First-principles data

With r2SCAN+rVV10, we obtain for ZrAuIn (P6₃/mmc, hexagonal) a unit-cell volume (Z = 2) of 121.1 Å³ and a volume per atom of 20.18 Å³.
Calculations on Mg₃AuZn₂ (P4/mmm, tetragonal) with PET-MAD-S 1.6 (machine-learned potential) yield a unit-cell volume of 104.0 Å³, a number of atoms in the cell of 6 and a volume per atom of 17.34 Å³.
With DFT (r2SCAN), we obtain for orthorhombic CsMnO₄ a unit-cell volume (24 atoms) of 461.2 Å³.
With DFT (r2SCAN), we obtain for MgHgS₂ (P4/mmm, tetragonal) a unit-cell volume of 78.54 Å³, a number of formula units Z of 1 and a volume per atom of 19.64 Å³.
Calculations on AgIn₂PSe₂ (I4̄m2, tetragonal) with DFT (PBEsol) yield a unit-cell volume (12 atoms) of 320.0 Å³ and a volume per atom of 26.66 Å³.
With DFT (r2SCAN), we obtain for MgIr₂O₄ (Fd3̄m, cubic) a unit-cell volume of 650.2 Å³, a number of atoms in the cell of 56 and a volume per atom of 11.61 Å³.
Calculations on Mg₄Ag₅Bi (P4/mmm, tetragonal) with DFT (r2SCAN) yield a unit-cell volume of 193.4 Å³, a number of formula units Z of 1 and a volume per atom of 19.34 Å³.
Calculations on InRuO₃ (C2/c, monoclinic) with DFT (r2SCAN) yield a unit-cell volume of 480.8 Å³ and a number of atoms in the cell of 40.
Calculations on PtSnTe₃S (P3m1, trigonal) with r2SCAN+D3(BJ) yield a unit-cell volume (6 atoms) of 157.1 Å³ and a volume per atom of 26.19 Å³.
With r2SCAN+U, we obtain for KVTcO₅ (P2₁/m, monoclinic) a unit-cell volume (Z = 2) of 227.0 Å³ and a volume per atom of 14.19 Å³.
With hybrid DFT (HSE06), we obtain for TiRu₂Al₃ (Pm, monoclinic) a unit-cell volume of 87.80 Å³ and a number of formula units Z of 1.
Calculations on NaHfI₅ (P1̄, triclinic) with DFT (r2SCAN) yield a unit-cell volume (14 atoms) of 584.4 Å³.